First-principles data

- SmLi<sub>3</sub>Sb<sub>2</sub> (space group P-3m1): r²SCAN isochoric heat capacity (50 K) 44.4 J/(mol K), isochoric heat capacity (100 K) 85.2 J/(mol K), isochoric heat capacity (200 K) 122.4 J/(mol K), isochoric heat capacity (298 K) 135.6 J/(mol K), isochoric heat capacity (600 K) 145.8 J/(mol K), isochoric heat capacity (1000 K) 148.2 J/(mol K)
- Ti<sub>3</sub>Te<sub>2</sub>Se (space group R32): PBEsol+DMFT electronic heat capacity coefficient γ 3.372 mJ/(mol K²)
- VSi (space group P213), on the lattice of WSi: PBEsol+DMFT electronic heat capacity coefficient γ 3.190 mJ/(mol K²)
- Al<sub>2</sub>Sc<sub>6</sub>C (space group Fm-3m): r²SCAN energy above hull 18 meV/atom, cohesive energy 4.83 eV/atom, states at Fermi level 0.87 per eV per atom, unenhanced Sommerfeld coefficient 18.45 mJ/(mol K²), density 3.11 g/cm³
- Sc<sub>4</sub>SiSb (space group C2/c): r²SCAN energy above hull 111 meV/atom, cohesive energy 4.59 eV/atom, states at Fermi level 0.76 per eV per atom, unenhanced Sommerfeld coefficient 10.74 mJ/(mol K²), density 4.19 g/cm³, formation energy with spin-orbit coupling -0.698 eV/atom
- TiSe<sub>2</sub> (titanium(IV) selenide) (space group Pnma): PBEsol+DMFT electronic heat capacity coefficient γ 0.906 mJ/(mol K²)
- Zn<sub>3</sub>Au<sub>9</sub>La<sub>2</sub> (space group C222): r²SCAN energy above hull 0.0 meV/atom, cohesive energy 3.64 eV/atom, states at Fermi level 0.35 per eV per atom, unenhanced Sommerfeld coefficient 11.3 mJ/(mol K²), density 13.82 g/cm³, formation energy with spin-orbit coupling -0.573 eV/atom
- Y2GaGe2 (space group P4/mbm): r²SCAN energy above hull 50 meV/atom, cohesive energy 4.56 eV/atom, states at Fermi level 0.41 per eV per atom, unenhanced Sommerfeld coefficient 4.85 mJ/(mol K²), density 6.01 g/cm³
- ZnPt<sub>14</sub>Nb (space group P4/mmm): r²SCAN energy above hull 41 meV/atom, cohesive energy 5.76 eV/atom, states at Fermi level 1.04 per eV per atom, unenhanced Sommerfeld coefficient 39.2 mJ/(mol K²), density 19.65 g/cm³, formation energy with spin-orbit coupling -0.278 eV/atom
- CoSrPH (space group P4/nmm): r²SCAN energy above hull 0.0 meV/atom, cohesive energy 3.86 eV/atom, states at Fermi level 0.24 per eV per atom, unenhanced Sommerfeld coefficient 2.20 mJ/(mol K²), density 4.67 g/cm³
- IrCo<sub>4</sub>Fe (space group P4/mmm): r2SCAN, quasi-harmonic to first order, at constant pressure, with the electrons' part, if any heat capacity at constant pressure at 300 K by r2SCAN 142.2 J/(mol K)
- RhYTe (space group F-43m): PET-OMAD-S (machine-learned potential) lowest optical phonon at the zone centre (negative if imaginary) 136.0 cm⁻¹, mean linear thermal expansion coefficient at 300 K 9.897 10⁻⁶/K, mean Grüneisen parameter at 300 K 1.762, heat capacity at constant pressure at 300 K 73.17 J/(mol K), entropy at 298.15 K 112.05 J/(mol K)
- ZrCo2Ga3 (space group P6/mmm): r²SCAN energy above hull 76 meV/atom, cohesive energy 4.27 eV/atom, states at Fermi level 0.34 per eV per atom, unenhanced Sommerfeld coefficient 4.80 mJ/(mol K²), density 8.10 g/cm³
- Mn<sub>4</sub>SiSb<sub>2</sub> (space group I4/mcm): r²SCAN energy above hull 105 meV/atom, cohesive energy 3.42 eV/atom, states at Fermi level 0.49 per eV per atom, unenhanced Sommerfeld coefficient 8.12 mJ/(mol K²), density 6.63 g/cm³, formation energy with spin-orbit coupling -0.176 eV/atom
- VCrB4 (space group Immm): r²SCAN energy above hull 18 meV/atom, cohesive energy 6.03 eV/atom, states at Fermi level 0.40 per eV per atom, unenhanced Sommerfeld coefficient 5.70 mJ/(mol K²), density 5.14 g/cm³
- TiIrSi (space group P-62m): PBEsol+DMFT electronic heat capacity coefficient γ 6.204 mJ/(mol K²)